{"compound": "NbWRhAl", "space_group": "P4mm", "method": "PET-OMat-S (machine-learned potential)", "incompressibility [GPa]": 190}
{"compound": "Na2Te", "space_group": "Fm-3m", "system": "-1.6% uniaxial strain along [110]", "method": "DFT (PBEsol)", "Hill shear modulus [GPa]": 11.54, "isotropic Young's modulus in the Voigt–Reuss–Hill (VRH) scheme [GPa]": 29.23, "total energy per atom referenced to zero strain [meV per atom]": 0.875, "uniaxial normal stress (compression negative) [GPa]": -0.481, "polycrystalline Poisson's ratio ν (Hill average)": 0.267}
{"compound": "Bi2Te3", "system": "2D sheet, two layers, parallel, Te over Te", "method": "HSE06@PBE", "calculated minimum direct energy gap [eV]": 1.318}
{"compound": "Fe2GaB2", "space_group": "Cmmm", "method": "r2SCAN meta-GGA", "crystallographic density D_x [g cm⁻³]": 7.38, "ΔE vs. competing phases [meV per atom]": 73, "cohesive energy per atom [eV per atom]": 5.05, "DOS at E_F [per eV per atom]": 0.16}